Au₂NiIn (#119) was studied in SevenNet-0 (machine-learned potential), where its unit cell volume equals 136.8 Å³ and its number of atoms in the cell equals 8. Ni4AgAl5 (P4/mmm) was studied in PET-OMat-S (machine-learned potential), where its unit cell volume equals 129.0 Å³, its number of atoms in the cell equals 10 and its volume per atom equals 12.90 Å³. Within DFT-r2SCAN, MgMnS₂ (#58) is found to have a unit cell volume (8 atoms) of 140.2 Å³. WCrAl₂ (#99) was studied in DFT-r2SCAN, where its unit cell volume (4 atoms) equals 56.48 Å³. V3Pt2 (Fmmm) was studied in PET-OMat-S (machine-learned potential), where its unit cell volume equals 284.4 Å³ and its number of formula units Z equals 4. Within r²SCAN+U, AlCrW₂O₈ (#8) is found to have a unit cell volume (24 atoms) of 248.6 Å³. Within PET-MAD-S 1.6 (machine-learned potential), La₂Pd₄PtAu₃Ag₂ (#6) is found to have a unit cell volume (12 atoms) of 232.5 Å³. (P₄N₄Br₈)(Br₂)₂ (#2) was studied in r²SCAN+D4, where its unit cell volume equals 564.0 Å³ and its number of formula units Z equals 1.